1. CoGeF6 (space group R-3, No. 148): DFT-r2SCAN unit-cell volume (hexagonal axes) 283.7 Å³, number of atoms in the cell 24
2. HfZr5N8 (space group R-3m, No. 166): revPBE unit-cell volume (hexagonal axes, 42 atoms) 581.5 Å³, volume per atom 13.84 Å³
3. Nb2C (space group P-3m1, No. 164): DFT-PBEsol unit-cell volume 41.26 Å³, number of formula units Z 1
4. CsNaBa2Cl6 (space group R3, No. 146): r²SCAN+rVV10 unit-cell volume (hexagonal axes) 1073 Å³, number of formula units Z 3
5. Hf2Mn3Si (space group P63/mmc): DFT-r2SCAN unit-cell volume 180.6 Å³, number of formula units Z 2
6. TaTiC (space group Cm, No. 8): DFT-HSE06 unit-cell volume 239.0 Å³, number of atoms in the cell 18
7. Ti3TcC2As2 (space group P3m1): DFT-PBEsol unit-cell volume (Z = 1) 102.3 Å³
8. Al8C3Sn3 (space group C2/m, No. 12): DFT-PBEsol unit-cell volume 485.0 Å³, number of formula units Z 2
9. YZrAs2 (space group P63/mmc, No. 194): DFT-r2SCAN unit-cell volume (16 atoms) 360.3 Å³, volume per atom 22.52 Å³
10. TaW2 (space group Cmcm, No. 63): DFT-r2SCAN unit-cell volume (12 atoms) 197.8 Å³
11. PbLa2TiO6 (space group R-3, No. 148): r²SCANh unit-cell volume (hexagonal axes) 445.8 Å³, number of atoms in the cell 30, volume per atom 14.86 Å³
12. MgLaAg2 (space group R-3m): PET-OMAD-S (machine-learned potential) unit-cell volume (hexagonal axes, Z = 3) 284.0 Å³, volume per atom 23.67 Å³
13. Y3NS3 (space group Pnma, No. 62): DFT-r2SCAN unit-cell volume (28 atoms) 589.1 Å³
14. c-In2O3: DFT-PBEsol unit-cell volume (Z = 16) 1050 Å³, volume per atom 13.12 Å³
15. CuAl2Te3I (space group Cm, No. 8): r²SCAN+rVV10 unit-cell volume 427.6 Å³, number of formula units Z 2
16. EuCd2As2 (space group P-3m1): DFT-r2SCAN unit-cell volume (Z = 1) 125.5 Å³
17. AsSeCl (space group P3m1): HSE06+D3(BJ) unit-cell volume 68.76 Å³, number of atoms in the cell 3, volume per atom 22.92 Å³
18. LiSrOF (space group Pnma, No. 62): DFT-r2SCAN unit-cell volume (Z = 4) 208.2 Å³
19. YTiGa (space group P4/nmm, No. 129): DFT (LDA) unit-cell volume (Z = 2) 121.4 Å³
20. GdMg2Ag (space group Fm-3m, No. 225): DFT-r2SCAN unit-cell volume 352.0 Å³, number of atoms in the cell 16
21. Au6ZnGa (space group Pmmm): PET-OMat-S (machine-learned potential) (remark: doubtful: it relaxed to a cell whose proportions differ from the given one's by over 8%) unit-cell volume (8 atoms) 138.5 Å³
22. InB2N2P (space group P3m1): BEEF-vdW unit-cell volume (12 atoms) 135.9 Å³
23. SrMg2Li6 (space group Immm): DFT-HSE06 unit-cell volume 466.7 Å³, number of formula units Z 2
24. Pt3RhO5 (space group P1, No. 1): DFT-r2SCAN unit-cell volume 445.3 Å³, number of formula units Z 4, volume per atom 12.37 Å³
25. V4MnNiIrSn (space group Pmm2, No. 25): DFT-r2SCAN unit-cell volume 113.6 Å³, number of atoms in the cell 8
26. stannite Cu2HgSnSe4 (space group I-42m, No. 121): DFT-r2SCAN unit-cell volume 395.4 Å³, number of formula units Z 2, volume per atom 24.71 Å³
27. Ca3Co4Ga4 (space group I-43m, No. 217): DFT-r2SCAN unit-cell volume 401.3 Å³, number of atoms in the cell 22, volume per atom 18.24 Å³
28. o-HfO2 (space group Pca21, No. 29): PET-MAD-S 1.6 (machine-learned potential) unit-cell volume 133.7 Å³, number of atoms in the cell 12, volume per atom 11.14 Å³
29. 2H-SnS2: rev-vdW-DF2 unit-cell volume 69.25 Å³, number of atoms in the cell 3, volume per atom 23.09 Å³
30. Ga3PAs2 (space group Imm2, No. 44): MACE-MPA-0 (machine-learned potential) unit-cell volume (Z = 2) 271.6 Å³
31. Cu2SiSeTe2 (space group Cmc21, No. 36): PET-OMat-S (machine-learned potential) unit-cell volume (Z = 4) 593.0 Å³, volume per atom 24.71 Å³
32. Zr2Ru5Si3 (space group Cmc21, No. 36): DFT-r2SCAN unit-cell volume 592.8 Å³, number of atoms in the cell 40, volume per atom 14.82 Å³